Mn6ZnGaSn4 [No. 191]
functional: r²SCAN
remark: doubtful
unit cell volume: 232.5 Å³
number of atoms in the cell: 12

NiF3 [No. 2]
functional: r²SCAN+U
unit cell volume (16 atoms): 171.4 Å³
volume per atom: 10.71 Å³

TaRu5Si4 [No. 123]
functional: r²SCAN
unit cell volume (10 atoms): 130.0 Å³

Fe2RhCo2NiGa2 [P-4m2]
functional: r²SCAN
unit cell volume: 97.64 Å³
number of atoms in the cell: 8

Rb2BeSiO4 [No. 216]
functional: r²SCAN
unit cell volume (32 atoms): 430.4 Å³

Hf2Mo3SiCN3 [No. 44]
functional: GGA-PBEsol
unit cell volume (Z = 2): 249.0 Å³

BaRuO4 [No. 33]
functional: r²SCAN
unit cell volume: 400.6 Å³
number of formula units Z: 4
volume per atom: 16.69 Å³

Bi2SeS2 [No. 62]
functional: r²SCAN+rVV10
unit cell volume (Z = 4): 522.0 Å³